- Sc3HfAg4 (P4/mmm, tetragonal): r²SCAN unit cell volume 158.5 Å³, number of atoms in the cell 8